Calculated properties

Hg2Zn3S3Se2 (R3m) by PET-MAD-S 1.6 (machine-learned potential) (remark: without LO-TO splitting) -> highest-frequency Γ mode without LO–TO splitting 309 cm⁻¹
PtGaO4 (I41md) by r²SCAN (remark: without LO-TO splitting) -> highest-frequency Γ mode without LO–TO splitting 752 cm⁻¹
Hg2SnGeAs4 (I-4) by SevenNet-0 (machine-learned potential) (remark: without LO-TO splitting) -> highest-frequency Γ mode without LO–TO splitting 205 cm⁻¹
Zn2Pb2SbPAs2 (P1) by PET-OMAD-S (machine-learned potential) (remark: without LO-TO splitting) -> highest-frequency Γ mode without LO–TO splitting 321 cm⁻¹
Al2Ga2SbAs3 (Pmm2), biaxially strained by +0.75% in the (001) plane by GFN1-xTB (tight binding) (remark: without LO-TO splitting) -> highest-frequency Γ mode without LO–TO splitting 352 cm⁻¹
sodium trichloride (Pnma) by r²SCAN (remark: has imaginary modes; without LO-TO splitting) -> highest-frequency Γ mode without LO–TO splitting 369 cm⁻¹
CsLiZnF6 (P312), shear strain of +3% between the [11-20] and [1-100] directions by PET-OMat-S (machine-learned potential) (remark: without LO-TO splitting) -> highest-frequency Γ mode without LO–TO splitting 441 cm⁻¹
Cd3Hg2Se5 (I-4m2), +1% axial strain in the [100] direction by r²SCAN (remark: without LO-TO splitting) -> highest-frequency Γ mode without LO–TO splitting 188 cm⁻¹
ZrNbSb (I4/mmm) by r²SCAN (remark: without LO-TO splitting) -> highest-frequency Γ mode without LO–TO splitting 242 cm⁻¹
MnPt (P4/mmm) by r²SCAN (remark: without LO-TO splitting) -> highest-frequency Γ mode without LO–TO splitting 218 cm⁻¹
BaGaSbS4 (P21/m) by r2SCAN+rVV10 (remark: without LO-TO splitting) -> highest-frequency Γ mode without LO–TO splitting 400 cm⁻¹
YIrGe2 (Immm) by r²SCAN (remark: without LO-TO splitting) -> highest-frequency Γ mode without LO–TO splitting 265 cm⁻¹